[DFT-r2SCAN] orthorhombic Ac₂Al₃Si (space group Pmm2): total moment μ_tot = 0.00 μB per formula unit
[DFT-r2SCAN] Ni2TiO4 (space group Fd-3m) (remark: the magnetic order is undecided): total moment μ_tot = 4.00 μB per formula unit
[DFT-HSE06] rhombohedral ScVO₃ (space group R3̄) (remark: the magnetic order is undecided): total moment μ_tot = 0.00 μB per formula unit
[DFT-PBEsol] tetragonal Ba₄SnS₄F₄ (space group I4̄2m): total moment μ_tot = 0.00 μB per formula unit
[DFT-r2SCAN] Cs2AgF6 (space group I4/mmm) (remark: the magnetic order is undecided): total moment μ_tot = 1.00 μB per formula unit
[DFT-r2SCAN] YMn2PdO6 (space group Cmmm): total moment μ_tot = 7.0 μB per formula unit
[DFT-r2SCAN] tetragonal BaMg₂In₂N₄ (space group P4/m): total moment μ_tot = 0.00 μB per formula unit
[DFT-r2SCAN] orthorhombic Pb₂IrO₆ (space group Pbcn): total moment μ_tot = 0.00 μB per formula unit
[r²SCAN+rVV10] Pd3InAs3 (space group Pmn21): total moment μ_tot = 0.00 μB per formula unit
[r²SCAN+rVV10] monoclinic Na₃VSeS₃ (space group P2₁): total moment μ_tot = 0.00 μB per formula unit
[DFT-r2SCAN] monoclinic RbV₃O₈ (space group P2₁/m): total moment μ_tot = 0.00 μB per formula unit
[DFT-r2SCAN] monoclinic LuSc₃S₆ (space group C2/m): total moment μ_tot = 0.00 μB per formula unit
[DFT-r2SCAN] trigonal Na₂Mn₂Ge₂O₇ (space group P3̄1m): total moment μ_tot = 0.00 μB per formula unit
[r²SCAN+rVV10] RbCdF3 (space group P4/mbm): total moment μ_tot = 0.00 μB per formula unit
[r²SCAN+rVV10] AlHTe (space group Immm): total moment μ_tot = 0.00 μB per formula unit
[r²SCAN+rVV10] rhombohedral NiB₄ (space group R3̄m): total moment μ_tot = 0.00 μB per formula unit
[r²SCAN+U] rhombohedral cuprous ferrite: total moment μ_tot = 0.00 μB per formula unit
[DFT-r2SCAN] hexagonal YPtAl (space group P6̄m2): total moment μ_tot = 0.00 μB per formula unit
[DFT-r2SCAN] In5Si2 (space group C2/m): total moment μ_tot = 0.00 μB per formula unit
[DFT-r2SCAN] monoclinic NaNpO₃ (space group Cc): total moment μ_tot = 2.0 μB per formula unit
[DFT-PBE] orthorhombic AlZrF₇ (space group Imma): total moment μ_tot = 0.00 μB per formula unit
[DFT-r2SCAN] monoclinic Ti₂VCN₂ (space group Cm) (remark: another spin order may be lower): total moment μ_tot = 1.37 μB per formula unit
[DFT-r2SCAN] orthorhombic Pa₂Mo₂O₁₁ (space group Cmm2): total moment μ_tot = 0.00 μB per formula unit
[DFT-r2SCAN] Heusler NbCo₂Al (space group Fm3̄m): total moment μ_tot = 2.0 μB per formula unit